Computed values

MgC2 (#136), Au_Mg, Au doping level: 12.5% by r2SCAN+SOC => total spin magnetic moment of the cell 0.978 Bohr magnetons, highest spin moment of any atom 0.425 Bohr magnetons, maximum absolute local orbital moment 0.062 Bohr magnetons
Pd4Cu3Zn2 (#164) by r²SCAN => bulk modulus B0 164 GPa